First-principles data

Crystal, Symmetry, Case, Method, Remark, Result
Be2SSe, I-42d, -, SevenNet-l3i5 (machine-learned potential), -, average volume per atom 15.9 Å³ per atom
Cu3MoSe4, No. 215, -, PBEsol+Gutzwiller, -, mass enhancement in the Gutzwiller approximation 1.04; Gutzwiller linear specific-heat coefficient γ per f.u. 20.2 mJ/(mol K²); Gutzwiller rms local moment √⟨m_z²⟩ at the most magnetic site 1.74 Bohr magnetons
BaAuP, P63/mmc, -, r2SCAN + SOC, "The undoped crystal's own electrons and holes change the coefficient by 10 μV/K or more up to 10²⁰ per cm³ at 300 K, up to 10²⁰ at 600 K and up to 10²⁰ at 900 K, and the second set's often at heavier doping and lower temperature too. Those values, of which some even have their sign reversed, hang on the overlap, and on giving electrons and holes the same relaxation time. r2SCAN can close a real gap", a-axis electrical conductivity per relaxation time σ/τ of the undoped material at room temperature 28 ×10¹⁸ per Ω m s; a-axis electrical conductivity per relaxation time σ/τ of the undoped material at 600 K 32 ×10¹⁸ per Ω m s; a-axis electrical conductivity per relaxation time σ/τ of the undoped material at 900 K 39 ×10¹⁸ per Ω m s; undoped electrical conductivity over relaxation time along the c axis at room temperature 9.2 ×10¹⁸ per Ω m s; undoped electrical conductivity over relaxation time along the c axis at 600 K 9.6 ×10¹⁸ per Ω m s; undoped electrical conductivity over relaxation time along the c axis at 900 K 10 ×10¹⁸ per Ω m s
Hf2CSn, R-3m, -, optB86b-vdW, -, average volume per atom 17.4 Å³ per atom
Sr2PtPd, No. 225, -, GGA-PBEsol, -, computed energy gap 0.00 eV
ScZr7, No. 225, -, r²SCAN, -, reflectance (λ = 450 nm) 50 %; reflectance (λ = 550 nm) 56 %; reflectance (λ = 633 nm) 59 %; reflectance (λ = 650 nm) 60 %
NdZnSn(10-10), No. 194, terminated by half a plane of Nd over ZnSn, r²SCAN, -, vacuum work function 3.09 eV
Sc3Al5O12, No. 230, -, HSE, -, computed energy gap 5.84 eV
Ba3CaO4, No. 38, valence-band holes, r2SCAN + SOC, -, highest power factor normalised by the relaxation time at room temperature 25 ×10¹⁰ W/(m K² s); highest power factor normalised by the relaxation time at 600 K 65 ×10¹⁰ W/(m K² s); highest power factor normalised by the relaxation time at 900 K 100 ×10¹⁰ W/(m K² s)
K3PdHg2, Immm, -, r²SCAN, -, bulk modulus B 10 GPa
MgSiAsP, No. 9, -, r²SCAN, -, bulk modulus B 72 GPa
CaAu2Bi, No. 38, -, r²SCAN, -, Ca-3d N(EF) per eV per Ca atom 0.32; Au-5d N(EF) per eV per Au atom 0.080; Bi-6s N(EF) per eV per Bi atom 0.022; Bi-6p N(EF) per eV per Bi atom 0.69
Zr2Ta3Al, Cmmm, -, r²SCAN, -, formation energy per atom 0.00 eV atom⁻¹
CrRhGeO6, P42nm, -, HSE, -, magnitude of the largest Cr magnetic moment within atomic spheres 1.81 Bohr magnetons; magnitude of the largest Rh magnetic moment within atomic spheres 0.53 Bohr magnetons; magnitude of the largest O magnetic moment within atomic spheres 0.11 Bohr magnetons
LaRhCu2, No. 59, -, r²SCAN, -, number of electrons in occupied 3d states per Cu atom 9.7; Cu 3d-band center vs. EF (occupied states) -2.95 eV
LaRuCuGa2, No. 129, -, r²SCAN, -, bulk modulus B 93 GPa
La2MnFeO6, No. 148, -, GGA-PBEsol, -, lowest Γ-point phonon frequency excluding acoustic modes (imaginary reported as negative) 33.75 cm^-1
Na3Ca2BiO6(001), No. 70, terminated by Na over CaO2, r²SCAN, -, "surface relaxation Δz of the outer Na atoms (relative to the slab center, outward positive) -0.15 Å"
ScAsTe, Pnma, -, r2SCAN+rVV10, -, total magnetic moment per atom 0.00 μB/atom
ZrNF (zirconium nitride fluoride), No. 14, -, r²SCAN, without LO-TO splitting, maximum zone-center phonon frequency (no LO-TO splitting) 810 cm^-1
Mg2Ti2Pd, No. 139, -, HISS, -, lowest Γ-point phonon frequency excluding acoustic modes (imaginary reported as negative) 83.01 cm^-1
Ti6SiBi2, No. 189, -, r²SCAN, -, 11 component of the elastic stiffness tensor in Voigt notation 171 GPa; 12 component of the elastic stiffness tensor in Voigt notation 72.6 GPa; 13 component of the elastic stiffness tensor in Voigt notation 78.0 GPa; 33 component of the elastic stiffness tensor in Voigt notation 168 GPa; 44 component of the elastic stiffness tensor in Voigt notation 63.8 GPa
SnO2(100) covered by Li2AgSb(110), -, -, r2SCAN+rVV10 with HSE06 band edges, -, valence band step from SnO2 to Li2AgSb 3.82 eV; conduction band step from SnO2 to Li2AgSb 1.63 eV
AgMgInTe3, No. 8, -, r²SCAN, -, ε∞ (r2SCAN) 7.56